compound & symmetry & functional & remark & magnetic moment per formula unit [μB] \\
\hline
AgPaSe$_{3}$ & Cmc2$_{1}$, #36 & r²SCAN+D4 & - & 0.00 \\
Ho$_{5}$BeS$_{4}$ & I4/m, #87 & r²SCAN+rVV10 & 4f moments left out & 0.00 \\
CaFeSi$_{2}$O$_{6}$ & C2/c, #15 & HSE06+D3 & - & 4.0 \\
BiCdO2Cl & P21/m & HSE06+D3 & - & 0.00 \\
LuZr2B2 & P63/mmc & r2SCAN & - & 1.04 \\
hP12-WB$_{2}$ & - & r2SCAN & - & 0.00 \\
Mg$_{2}$VO$_{4}$ & I4/mmm, #139 & r²SCAN+U & the magnetic order is undecided & 0.00 \\
KReO$_{4}$ & P2$_{1}$/m, #11 & r2SCAN & - & 0.00 \\
TlCuBiCl$_{6}$ & C2, #5 & LDA & other calculations of this phase find no net moment & 1.00 \\
KRbCoF$_{6}$ & F$\bar{4}$3m, #216 & HSE06 & doubtful: the run may have ended in a false, metastable or unconverged electronic or spin state; another spin order may be lower & 1.00 \\
Rb2NaRuF6 & Fm-3m & r2SCAN & other calculations of this phase find no net moment & 1.0 \\
Co$_{2}$PtPd & P4/mmm, #123 & r2SCAN & - & 4.81 \\
Y$_{2}$HfSi$_{2}$ & P4/mbm, #127 & r2SCAN & - & 1.38 \\
SiO(SO$_{3}$) & I$\bar{4}$, #82 & r²SCAN+rVV10 & - & 0.00 \\
FeZn & P4/mmm & PBE & - & 2.33 \\
Co$_{3}$Ni & R$\bar{3}$m, #166 & r2SCAN & - & 6.04 \\
TaTe$_{2}$ & P2$_{1}$/m, #11 & r²SCAN+rVV10 & - & 0.00 \\
Heusler Ni2HfAl & Fm-3m & r2SCAN & - & 0.00 \\
K2NaRuO5 & P31 & r2SCAN & - & 0.00 \\
InAlSb$_{2}$ & I$\bar{4}$2d, #122 & r²SCAN+rVV10 & - & 0.00 \\
GeNb2O7 & C2/c & r2SCAN & - & 0.00 \\
FeB-type HfSi & - & r2SCAN & - & 0.00 \\
LaSc2O4 & Cmcm & r2SCAN & - & 0.00 \\
CaYNi$_{4}$ & F$\bar{4}$3m, #216 & r2SCAN & - & 0.32 \\